## Sc2GaN3 in I4/mmm
PET-OMAD-S (machine-learned potential) results
unit cell volume (Z = 2): 127.9 Å³

## Al₂SeSCl₂ in P1̄, no. 2
rVV10 results
unit cell volume: 300.8 Å³
number of atoms in the cell: 12
volume per atom: 25.07 Å³

## W₂MoS₅Se in Cm, no. 8
PET-MAD-S 1.6+D3(BJ) (machine-learned potential) results
unit cell volume (18 atoms): 328.5 Å³

## TiRuNiIr in P4mm
DFT-PBEsol results
unit cell volume (Z = 1): 53.20 Å³

## NbTi2Si6 in C222
MACE-MPA-0 (machine-learned potential) results
unit cell volume: 256.8 Å³
number of atoms in the cell: 18
volume per atom: 14.27 Å³

## NaAg5Cl8 in I-4
r²SCAN+rVV10 results
unit cell volume: 595.6 Å³
number of atoms in the cell: 28
volume per atom: 21.27 Å³

## SrAu2S2 in I41/amd
DFT (r2SCAN) results
unit cell volume (20 atoms): 488.6 Å³

## V2MoGe6 in C222
hybrid DFT (HSE06) results
unit cell volume: 259.6 Å³
number of atoms in the cell: 18

## ordered ZnSe₀.₅S₀.₅ in P4̄m2, no. 115
DFT (r2SCAN) results
unit cell volume: 84.30 Å³
number of atoms in the cell: 4
volume per atom: 21.08 Å³

## Cu₃Co₂ScO₈ in R3̄m, no. 166
DFT (r2SCAN) results
unit cell volume (hexagonal axes): 436.8 Å³
number of formula units Z: 3

## MoP (molybdenum monophosphide) in P6₃/mmc, no. 194
DFT-PBEsol results
unit cell volume (Z = 2): 56.67 Å³

## Zn2LaSi2 in P4/mmm
WC results
unit cell volume (Z = 1): 91.76 Å³
volume per atom: 18.35 Å³